KLi4NbO5 (P-1), T = 600 K by r2SCAN → κph 1.6 W m⁻¹ K⁻¹, lattice contribution to thermal conductivity in the isotopically pure limit 1.6 W m⁻¹ K⁻¹, lattice thermal conductivity κL for 100 nm grains 1.6 W m⁻¹ K⁻¹, lattice thermal diffusivity αL 0.47 mm²/s, isochoric heat capacity per unit volume 3.51 MJ/(m³ K), heat-capacity-weighted mean anharmonic linewidth relative to frequency (%) 7.8
La2Ir3GaAl4 (P-4m2) by r2SCAN → Vzz at the La nucleus 5.98 ×10²¹ V/m², electric field gradient asymmetry η at the lanthanum nucleus 0.73, La quadrupolar coupling constant CQ (absolute value) 29.8 MHz, highest La NQR frequency 6.02 MHz, Vzz at the Ga nucleus -5.33 ×10²¹ V/m², electric field gradient asymmetry η at the gallium nucleus 0.00
Mg4PdAl (I422) by r2SCAN → bulk modulus B0 63 GPa
ScVN2 (P63/mmc) by r2SCAN → distance between the nearest vanadium and nitrogen atoms 2.10 Å, distance between the nearest scandium and nitrogen atoms 2.17 Å
AgHf2(PO4)3 (R-3c) by r2SCAN (remark: without LO-TO splitting) → highest Γ-point phonon frequency 1219 cm⁻¹
cubic KMgF3 (100) with a tetragonal Pb2ZrTiO6 (110) [perovskite (100)] overlayer by r²SCAN+rVV10 → work of interfacial separation 1.49 J/m², shortest nearest-neighbour distance across the interface 2.17 Å
PbGaPuO5 (C2/c) by r²SCAN+U → magnetization M 0.4 Bohr magnetons per atom
CsCl-type CaO by HSE06 → calculated electronic band gap 4.5 eV [measured: CaO (rocksalt, Fm-3m): band gap = 6.9 eV]
PbAs2Se4 (R-3m) by r²SCAN+rVV10 → electron DOS mass mde 0.22 m0, effective density of states at the conduction band edge at 300 K 2.5e+18 cm^-3, energy separation between the two lowest conduction bands 0.69 eV, mh* 0.60 m0, hole DOS effective mass 1.2 m0, 300 K effective density of valence-band states NV 3.3e+19 cm^-3
Ca5Bi3F (I4/mcm) by r²SCAN+rVV10 shifted to the HSE06 gap → calculated absorption threshold measured from the band-gap energy 0.38 eV, photon energy hν at the 10 per micron onset of direct absorption 1.63 eV, absorption coefficient at 589 nm from direct transitions 26 per μm, limiting efficiency of a 0.5-micrometre-thick solar cell based on the direct absorption spectrum 9.6 %
interstitial Li at the Ge/Si(111) interface, at a coverage of 1.95 × 10¹⁴ atoms cm⁻² by r2SCAN → ΔE_seg (bulk Si → interface) 0.05 eV, ΔE_seg (bulk Ge → interface) -0.10 eV, E(impurity in Ge) − E(impurity in Si) 0.15 eV
TbPdAl5 (P4/mmm) by HSE06 → lowest zone-centre optic mode frequency (negative when imaginary) 124.3 cm⁻¹
H2GaCl5 (P1) by GAM → effective mass of electrons 0.77 m0
MgO (Fm-3m), Ti_i center by r²SCAN with HSE06 band edges (remark: further charges may be stable) → (+2/+1) thermodynamic transition level above the valence band edge 5.14 eV, (+2/+1) thermodynamic transition level below the conduction band edge 1.40 eV
ordered Mg0.8Zn0.2Pd (P4/mmm) by r2SCAN (remark: metallic, and in good metals electrons carry most of the heat) → K/G 2.82, longitudinal sound velocity 4.69 km/s, transverse wave speed cT 2.30 km/s, average sound velocity 2.59 km/s, T_Debye 310 K, κph,min 0.84 W m⁻¹ K⁻¹
RuAu3 (P-6m2) by HSE06 → density of states N(E) averaged over approximately EF ± 0.2 eV 0.411 states/eV per atom, spin polarisation near the Fermi level -21.77 %, largest atomic spin magnetic moment 1.981 μB
Ba2CuIrO6 (I4/mmm) by r2SCAN → conduction-band effective mass parallel to the ab plane 0.92 m0, electron effective mass along c 9.4 m0
double perovskite Ba2ScTaO6 by PBEsol → volume 14 Å³ per atom
hexagonal La2O3 (P-3m1), Ge_La–H_i by HSE06 (remark: the host may rearrange around Ge_La–H_i(0)) → metastable (+1/0) thermodynamic transition level above the valence band edge 2.51 eV, metastable (+1/0) thermodynamic transition level below the conduction band edge 2.80 eV, metastable (0/-1) thermodynamic transition level above the valence band edge 4.75 eV, metastable (0/-1) thermodynamic transition level below the conduction band edge 0.55 eV
BeCd2Zn2Te5 (Imm2) by r2SCAN (remark: without LO-TO splitting) → highest Γ-point phonon frequency 435 cm⁻¹
BaLa4O6 (C2/m) by r2SCAN → volume 18 Å³ per atom
SrZnO2 (Pna21), electrons in the conduction band by r²SCAN + spin-orbit coupling → maximum power factor per unit relaxation time (PF/τ) at 300 K 2.5 ×10¹⁰ W/(m K² s), maximum power factor per unit relaxation time (PF/τ) at 600 K 6.9 ×10¹⁰ W/(m K² s), maximum power factor per unit relaxation time (PF/τ) at 900 K 12 ×10¹⁰ W/(m K² s)
Al2AsP (P-4m2), (001) surface, ending in half a plane of Al over P, from the bulk band edges by r2SCAN → surface EA 4.1 eV
GaIn2AlN4 (P4/mmm) by HSE06 (remark: doubtful) → calculated direct gap Eg,dir 1.352 eV
Pb2Zn3S5 (R3m), 3 GPa by PBEsol → volume 23 Å³ per atom
YCmZr2O7 (Imma) by r2SCAN → formation energy -3.7 eV atom⁻¹
Ce5Ti2O12 (C2/m), (310) surface by r2SCAN → surface formation energy 1.0 J/m²
La5P4Te (Immm) by r²SCAN+rVV10 → volume 29 Å³ per atom
SbNS2Cl6 (Immm), at 1.5 GPa by PBEsol+D3 → lowest zone-centre optic mode frequency (negative when imaginary) -30.09 cm⁻¹
Cd2SnSiAs4 (I-4), (110) surface by r²SCAN+rVV10 → surface formation energy 0.7 J/m²
Na2PtH6 (Fm-3m), Mg_Na center, at the chemical potentials of the host's decomposition phases by r²SCAN with HSE06 band edges → ΔHf (EF = E_VBM + Eg/2) 0.24 eV
La3AgIn (Cmcm) by r2SCAN → volume 32 Å³ per atom